DFT results

Task: estimate the r2SCAN+U result for orthorhombic MnV4O5 (manganese vanadium oxide) (#63).
Answer: total spin moment 0.00 μB/formula unit

Task: estimate the r2SCAN+D4 result for tetragonal V5Si3.
Answer: total spin moment 0.00 μB/formula unit

Q: What does r²SCAN give for LiNbO3-type ZnSnO3 (R3c)?
A: The total spin moment is 0.00 μB/formula unit.

Q: What does HSE give for triclinic (NH4)3NaLiAl7SnF30 (#1)?
A: The total spin moment is 0.00 μB/formula unit.

Task: estimate the r2SCAN+rVV10 result for orthorhombic ErSCl (#59) (remark: 4f moments left out).
Answer: total spin moment 0.00 μB/formula unit

Q: What does r²SCAN give for trigonal HfTi2N3 (hafnium titanium nitride) (#164)?
A: The total spin moment is 0.00 μB/formula unit.

Task: estimate the r²SCAN result for NbBe2H9 (P1).
Answer: total spin moment 0.00 μB/formula unit

Q: What does r²SCAN give for PuMnGe (Pmn21)?
A: The total spin moment is 0.00 μB/formula unit.

Task: estimate the rev-vdW-DF2 result for triclinic FeGe2F6 (#2) (remark: another spin order may be lower).
Answer: total spin moment 4.00 μB/formula unit

Task: estimate the r2SCANh result for rhombohedral La6IrO12 (lanthanum iridium oxide) (#148) (remark: other calculations of this phase find no net moment).
Answer: total spin moment 3.00 μB/formula unit

Task: estimate the r2SCAN+rVV10 result for tetragonal Cs2AuMnBr6 (cesium gold manganese bromide) (#139).
Answer: total spin moment 4.0 μB/formula unit

Q: What does r²SCAN give for CsLiCdS2 (P3m1)?
A: The total spin moment is 0.00 μB/formula unit.

Task: estimate the GGA-PBEsol result for orthorhombic intermetallic MnPt5 (#65).
Answer: total spin moment 4.47 μB/formula unit

Task: estimate the r2SCAN+U result for orthorhombic NiCr2GeO6 (#62).
Answer: total spin moment 0.00 μB/formula unit

Q: What does r²SCAN give for K2Au3In (Pmma)?
A: The total spin moment is 0.00 μB/formula unit.

Q: What does HSE give for monoclinic intermetallic Ir2Cu2Ni (#12) (remark: another spin order may be lower)?
A: The total spin moment is 0.75 μB/formula unit.